{"compound": "monoclinic Na6Pd3TeS5", "space_group": "Cm, no. 8", "method": "HSE06 with spin-orbit coupling", "CBM spin splitting (HSE06) [meV]": 5, "ΔE_valley (VBM, HSE06) [meV]": 0.000, "HSE06+SOC band gap indirectness (E_dir − E_g) [eV]": 1.04}